{"compound": "TmAu3", "space_group": "Pmmn", "method": "r²SCAN", "Au–Au nearest-neighbor distance [Å]": 2.94, "shortest Tm–Au distance [Å]": 2.95}